DFT results

## CaNbNO2 in P4mm, tetragonal
hybrid DFT (HSE06) results
volume of the unit cell: 68.43 Å³
number of formula units Z: 1

## TlSmMo2O8 in P4/nnc
DFT (r2SCAN) results
volume of the unit cell: 371.5 Å³
number of atoms in the cell: 24